DFT results

1. CoPd<sub>4</sub>Zn<sub>5</sub> [P4/mmm]: r²SCAN mean atomic volume 14 Å^3/atom
2. SrMoON<sub>2</sub> [P1]: r²SCAN C<sub>45</sub> 2.7 GPa, C<sub>46</sub> -1.0 GPa, C<sub>56</sub> -15.8 GPa
3. Y3Sn4 [Cmcm]: r²SCAN partial DOS of Y 4d states at E<sub>F</sub> per eV and Y atom 0.47, partial DOS of Sn 5s states at E<sub>F</sub> per eV and Sn atom 0.019, partial DOS of Sn 5p states at E<sub>F</sub> per eV and Sn atom 0.16
4. Pnma PtGe(001) on Pnma SrZrO3(010): r²SCAN+rVV10 (remark: this method failed a lab check: work of separation) work of separation per unit area 1.26 J m-2
5. ordered PbS<sub>0.2</sub>Se<sub>0.4</sub>Te<sub>0.4</sub> [R3m]: PBE0 calculated E<sub>g</sub> 1.3 eV
6. C8H4K2O4 [P21/c]: r²SCAN+rVV10 root-mean-square displacement of K along one axis at 0 K 0.063 Å, root-mean-square displacement of H along one axis at 0 K 0.137 Å, root-mean-square displacement of C along one axis at 0 K 0.064 Å, root-mean-square displacement of O along one axis at 0 K 0.073 Å
7. Pm-3m cesium lead chloride (110)/P4<sub>2</sub>/mnm tin dioxide (100) interface: r²SCAN+rVV10 work of separation per unit area 0.680 J m-2, shortest interatomic distance across the interface 2.46 Å, interface dipole potential step ΔV -1.06 eV
8. La<sub>2</sub>AgAuIn<sub>2</sub>Ga<sub>4</sub> [C2]: r²SCAN+SOC calculated E<sub>g</sub> 0.0 eV
9. ScTiB<sub>4</sub> [P6/mmm], spin-orbit: if heavy: phonons alone in r²SCAN, at 300 K phonon contribution to the electrical resistivity at 300 K at the r2SCAN level, with any spin-orbit coupling (SOC) correction included 11.07 micro-ohm cm, electron λ<sub>mfp</sub> (300 K, r2SCAN, any SOC correction applied) 15.7 nm
10. Sc<sub>2</sub>SnSb [R-3m]: r²SCAN mean atomic volume 25 Å^3/atom
11. monoclinic Co5NaS8 [C2/m]: r²SCAN electron density-of-states effective mass 3.2 m_0, conduction-band effective DOS at 300 K 1.4e+20 cm^-3, energy separation to the next conduction band 0.07 eV, hole effective mass m<sub>p</sub>* 1.2 m_0, effective hole mass for density of states calculations 2.9 m_0, effective DOS N<sub>v</sub> (T = 300 K) 1.2e+20 cm^-3
12. LiPuI3 [P21/m]: r²SCAN+rVV10 calculated minimum direct band gap 0.25 eV, calculated band gap including spin-orbit coupling 0.24 eV